With BEEF-vdW, we obtain for cubic potassium bismuthate (Pn3̄) a conventional cell volume of 1076 Å³ and a number of formula units Z of 12.
Calculations on tetragonal W₅V₃ (P4/mmm) with r2SCAN+SOC yield a conventional cell volume (8 atoms) of 118.4 Å³.
With PBEsol, we obtain for Cd4Sn2SeTe5 (P3m1) a unit-cell volume of 328.8 Å³ and a number of formula units Z of 1.
With r2SCAN+rVV10, we obtain for tetragonal MgSb₂ (I4₁22) a unit-cell volume (12 atoms) of 368.5 Å³.
With r2SCAN+rVV10, we obtain for trigonal ScCuTe₂ (P3m1) a cell volume V (Z = 1) of 102.2 Å³.
Calculations on C4HClN2S2 (P21/c) with vdW-DF2 yield a unit cell volume of 687.8 Å³ and a number of formula units Z of 4.
With r2SCAN+D3(BJ)-ATM, we obtain for monoclinic Tl₂NaKO₂ (Cm) a conventional cell volume of 257.3 Å³ and a number of formula units Z of 2.
Calculations on orthorhombic NiCu₃O₄ (Fmmm) with MACE-MPA-0 (machine-learned potential) yield a cell volume V (32 atoms) of 353.3 Å³ and a volume per atom of 11.04 Å³.
With r²SCAN, we obtain for monoclinic Al₅In₂PAs₆ (Cm) a volume of the conventional unit cell (28 atoms) of 670.3 Å³.
With r²SCAN, we obtain for tetragonal ZnPtGe (P4/nmm) a unit-cell volume of 93.90 Å³, a number of formula units Z of 2 and a volume per atom of 15.65 Å³.
Calculations on Ta4BN (I-4m2) with r²SCAN yield a volume of the unit cell (12 atoms) of 169.3 Å³.
With r2SCAN+D4, we obtain for orthorhombic Li₂MgSiS₄ (Pmn2₁) a unit-cell volume (16 atoms) of 318.1 Å³.
Calculations on trigonal Ti₂N₂S (P3̄m1) with r²SCAN yield a unit cell volume of 60.50 Å³, a number of atoms in the cell of 5 and a volume per atom of 12.10 Å³.
With PET-MAD-S 1.6 (machine-learned potential), we obtain for monoclinic TaTiSi₂ (Pm) a cell volume (16 atoms) of 244.3 Å³.
Calculations on hexagonal palladium silicide (P6₃/mmc) with AM05 yield a cell volume (Z = 2) of 82.50 Å³.
Calculations on eta-TiNi3 (P63/mmc) with AM05 yield a conventional cell volume of 180.0 Å³, a number of atoms in the cell of 16 and a volume per atom of 11.25 Å³.